First-principles data

Ba2Ca2Sb2O (space group I4/mmm, #139) by r2SCAN+rVV10 => cell volume (Z = 2) 420.1 Å³
PdO2F5 (space group P1, #1) by r2SCAN+D3(BJ) => cell volume 97.90 Å³, number of formula units Z 1
Sr4InGa (space group P-1) by DFT-r2SCAN => cell volume 483.0 Å³, number of formula units Z 2, volume per atom 40.25 Å³
CaNbVO6 (space group Cm, #8) by DFT-r2SCAN => cell volume 233.8 Å³, number of atoms in the cell 18, volume per atom 12.99 Å³
SiGe (space group R3m, #160) by DFT-PBE => cell volume (hexagonal axes) 657.6 Å³, number of formula units Z 15
Hf6Ni7Al16 (space group Fm-3m) by DFT-r2SCAN => cell volume 1706 Å³, number of formula units Z 4, volume per atom 14.71 Å³
K2Cd2SPo2 (space group C2/m, #12) by DFT-HSE06 => cell volume 498.2 Å³, number of formula units Z 2
BaTh4Ir5 (space group Cmcm, #63) by DFT-PBE => cell volume 986.8 Å³, number of formula units Z 4
WGe2 (space group I4/mmm) by DFT-PBEsol => cell volume (Z = 2) 89.57 Å³
YAgNiGe2 (space group I-4m2, #119) by PET-OMat-S (machine-learned potential) => cell volume (Z = 2) 180.0 Å³
SnSrHf2O6 (space group P4/mmm, #123) by DFT-PBEsol => cell volume 137.1 Å³, number of atoms in the cell 10, volume per atom 13.71 Å³
BiHg3Te4Br (space group P63mc, #186) by r2SCAN+D4 => cell volume 604.6 Å³, number of formula units Z 2
Ca3InAl (space group Cmcm, #63) by DFT-r2SCAN => cell volume 602.8 Å³, number of formula units Z 4, volume per atom 30.14 Å³
GaInAsSb (space group P3m1, #156) by BEEF-vdW => cell volume 366.3 Å³, number of atoms in the cell 12, volume per atom 30.53 Å³
chalcopyrite magnesium silicon nitride (space group I-42d, #122) by DFT-r2SCAN => cell volume (16 atoms) 169.0 Å³
Ir2PtAl3 (space group Cmmm, #65) by DFT-r2SCAN => cell volume 165.3 Å³, number of atoms in the cell 12, volume per atom 13.77 Å³